B2 ErMg(110)/trigonal Te(10-10) contact by r2SCAN+rVV10 with HSE06 band edges (remark: this method failed a lab check: a barrier's change between two metals on one substrate; 4f levels left out) => E_c − E_F at the interface 0.45 eV, E_F − E_v at the interface -0.04 eV
trigonal ScGaTeO6 in No. 163 by r2SCAN shifted to the HSE06 gap => zero-frequency electronic refractive index 1.93, ε_∞ 3.71, index of refraction n for 589 nm light 1.96, Δn (long-wavelength limit) 0.041, birefringence value (Δn) at λ = 589 nm 0.041, Abbe number V_d 44
hexagonal Ba3(BO3)As in No. 194, K_Ba, 4f site at (1/3, 2/3, 0.6) by r2SCAN with HSE06 band edges (remark: further charges may be stable) => unpaired electron number in the q = 0 state 1, unpaired electron number in the q = -1 state 0.00
hexagonal Y(ClO4)3 in No. 176 by DFT (r2SCAN) => Bader partial charge averaged over Y sites 2.44 e, Bader partial charge averaged over Cl sites 3.50 e, Bader partial charge averaged over O sites -1.08 e
ThCrS3 in Pnma, (100) surface, 3.5 Å film by DFT-PBEsol (remark: not the ground state) => surface electron affinity 4.32 eV
cubic HoZrCo4 in No. 216 by r2SCAN, with independent particles => film extinction coefficient at 365 nm 3.51, thin-film refractive index (n) at λ = 365 nm 2.13
Ir2CuZn3 in Cmmm by DFT (r2SCAN) => Ir 5d projected DOS at the Fermi level (states/eV per Ir atom) 0.23, Cu 3d projected DOS at the Fermi level (states/eV per Cu atom) 0.034, Zn 3d projected DOS at the Fermi level (states/eV per Zn atom) 0.010
3R-MoS2 in R3m, at 1 GPa by r2SCAN+D3(BJ) => wavenumber of the lowest-lying optical phonon at the Brillouin zone centre (negative if imaginary) 291.9 1/cm
tetragonal LaMnSi3 in No. 107 by DFT (r2SCAN) (remark: without LO-TO splitting) => highest Γ-point phonon frequency 395 1/cm
alpha-HgI2, electron carriers by r2SCAN + spin-orbit coupling => S (600 K, doping 1e+18 cm⁻³) -388 μV K⁻¹, S (600 K, doping 1e+19 cm⁻³) -201 μV K⁻¹, S (600 K, doping 1e+20 cm⁻³) -73 μV K⁻¹
tetragonal InAl2NAs2 in No. 119 by DFT (r2SCAN) => formation energy -0.49 eV/atom
monoclinic MoCo in No. 11, (001) face by DFT-PBEsol => surface energy γ 2.77 J/m2
AgNiBr4 in P2/m by r2SCAN+U+rVV10 => site-projected magnetic moment of Ag 0.28 Bohr magnetons, site-projected magnetic moment of Ni 1.64 Bohr magnetons
hexagonal Mg3Ag in No. 194 by DFT (r2SCAN) => intensity reflection coefficient at 450 nm 82 %, intensity reflection coefficient at 550 nm 76 %, intensity reflection coefficient at 633 nm 80 %, intensity reflection coefficient at 650 nm 82 %
monoclinic BaPt(PO4)2 in No. 12, at T = 300 K by DFT (r2SCAN) => cubic anharmonicity of the forces at classical thermal amplitudes as a percentage of the harmonic term 13
pyroxmangite (MnSiO3), (100) face, terminated by O (out of MnO3) over Mn (out of MnO), O (out of MnO), MnO2 (out of MnO3) and Si by r2SCAN+U => outward relaxation of surface O atoms relative to the slab center 0.00 angstrom